Cs2LiSrBr5 (space group Cmc2_1, no. 36)
functional: r2SCAN+rVV10
principal EFG component V_zz at the Li site: 0.103 ×10²¹ V/m²
quadrupole asymmetry parameter for lithium: 0.44
abs(C_Q) for Li: 0.099 MHz
frequency of the uppermost Li NQR line: 0.051 MHz
principal EFG component V_zz at the Sr site: 3.35 ×10²¹ V/m²
quadrupole asymmetry parameter for strontium: 0.83

Zr2V3Mo (space group R-3m)
functional: r²SCAN
principal EFG component V_zz at the Zr site: 5.42 ×10²¹ V/m²
quadrupole asymmetry parameter for zirconium: 0.06
abs(C_Q) for Zr: 23.1 MHz
frequency of the uppermost Zr NQR line: 6.92 MHz
principal EFG component V_zz at the V site: 2.35 ×10²¹ V/m²
quadrupole asymmetry parameter for vanadium: 0.34

Ag2Co3F8 (space group C2/m, no. 12)
functional: r2SCAN+U
principal EFG component V_zz at the Ag site: -3.57 ×10²¹ V/m²
quadrupole asymmetry parameter for silver: 0.95

Ag2Zn4Al5 (space group Pbam, no. 55)
functional: r²SCAN
principal EFG component V_zz at the Ag site: -2.89 ×10²¹ V/m²
quadrupole asymmetry parameter for silver: 0.11

GdInBr6 (space group C2, no. 5)
functional: r2SCAN+rVV10
principal EFG component V_zz at the Gd site: 2.90 ×10²¹ V/m²
quadrupole asymmetry parameter for gadolinium: 0.32
abs(C_Q) for Gd: 89.1 MHz
frequency of the uppermost Gd NQR line: 45.3 MHz
principal EFG component V_zz at the In site: -0.86 ×10²¹ V/m²
quadrupole asymmetry parameter for indium: 0.37

Ba2ZnSbTe5 (space group Cmc21)
functional: r2SCAN+rVV10
principal EFG component V_zz at the Zn site: 11.5 ×10²¹ V/m²
quadrupole asymmetry parameter for zinc: 0.12
abs(C_Q) for Zn: 34.0 MHz
frequency of the uppermost Zn NQR line: 10.2 MHz
principal EFG component V_zz at the Sb site: -4.37 ×10²¹ V/m²
quadrupole asymmetry parameter for antimony: 0.09

BaCaAu2Ga2 (space group P-3m1, no. 164)
functional: r²SCAN
principal EFG component V_zz at the Ba site: -9.66 ×10²¹ V/m²
quadrupole asymmetry parameter for barium: 0.00
abs(C_Q) for Ba: 55.1 MHz
frequency of the uppermost Ba NQR line: 27.6 MHz
principal EFG component V_zz at the Ca site: 0.81 ×10²¹ V/m²
quadrupole asymmetry parameter for calcium: 0.00

Tl2GeAs2Te6 (space group P-3, no. 147)
functional: r2SCAN+rVV10
principal EFG component V_zz at the Tl site: 1.54 ×10²¹ V/m²
quadrupole asymmetry parameter for thallium: 0.00
principal EFG component V_zz at the Ge site: 0.04 ×10²¹ V/m²

V4Rh5In (space group P4/mmm, no. 123)
functional: r²SCAN
principal EFG component V_zz at the In site: -4.86 ×10²¹ V/m²
quadrupole asymmetry parameter for indium: 0.00
abs(C_Q) for In: 90.8 MHz
frequency of the uppermost In NQR line: 15.1 MHz

DyCu4Ag (space group F-43m)
functional: r²SCAN
principal EFG component V_zz at the Dy site: 0.00 ×10²¹ V/m²
principal EFG component V_zz at the Cu site: -3.92 ×10²¹ V/m²
quadrupole asymmetry parameter for copper: 0.00
abs(C_Q) for Cu: 20.9 MHz
frequency of the uppermost Cu NQR line: 10.4 MHz
principal EFG component V_zz at the Ag site: 0.00 ×10²¹ V/m²

Ba4Au3In (space group Pmm2, no. 25)
functional: r²SCAN
principal EFG component V_zz at the In site: 7.97 ×10²¹ V/m²
quadrupole asymmetry parameter for indium: 0.31
abs(C_Q) for In: 149 MHz
frequency of the uppermost In NQR line: 24.6 MHz

Sc2Zr (space group Cmcm, no. 63)
functional: r²SCAN
principal EFG component V_zz at the Sc site: 2.18 ×10²¹ V/m²
quadrupole asymmetry parameter for scandium: 0.29
abs(C_Q) for Sc: 11.6 MHz
frequency of the uppermost Sc NQR line: 2.46 MHz
principal EFG component V_zz at the Zr site: 4.46 ×10²¹ V/m²
quadrupole asymmetry parameter for zirconium: 0.27